Calculated properties

Within DFT (r2SCAN), NaHgBr2 (space group R-3m) is found to have a conventional cell volume (hexagonal axes) of 342.5 Å³ and a number of atoms in the cell of 12.
Within DFT (r2SCAN), cesium hexaiodostannate(IV) double perovskite is found to have a unit cell volume of 1658 Å³ and a number of atoms in the cell of 36.
BeCN2 (space group I-4m2) was studied in DFT (r2SCAN), where its cell volume equals 75.60 Å³ and its number of atoms in the cell equals 8.
Within SevenNet-l3i5 (machine-learned potential), BaCd2AgZn (space group I4mm) is found to have a unit-cell volume (10 atoms) of 265.9 Å³.
Zn2SSe (space group P-4m2) was studied in revPBE+D3(BJ), where its unit cell volume equals 82.90 Å³ and its number of formula units Z equals 1.
Within DFT (r2SCAN), Hf3SiN (space group Cmcm) is found to have a volume of the unit cell (20 atoms) of 316.4 Å³ and a volume per atom of 15.82 Å³.
Ni2In5Sn (space group P-4m2) was studied in DFT (r2SCAN), where its unit cell volume (8 atoms) equals 172.9 Å³.
Within DFT (r2SCAN), half-Heusler LuPtBi is found to have a unit cell volume (Z = 4) of 290.8 Å³.
Within DFT (r2SCAN), Ga2BN2As (space group Imm2) is found to have a unit cell volume (12 atoms) of 145.9 Å³.
ruthenium metal was studied in vdW-DF2, where its conventional cell volume (2 atoms) equals 29.72 Å³.
CuAgGa4As2Te4 (space group C222) was studied in DFT (PBEsol), where its unit-cell volume (Z = 2) equals 633.6 Å³ and its volume per atom equals 26.40 Å³.
Within DFT (r2SCAN), lithium zinc orthosilicate (space group I-4) is found to have a unit cell volume (16 atoms) of 162.6 Å³ and a volume per atom of 10.16 Å³.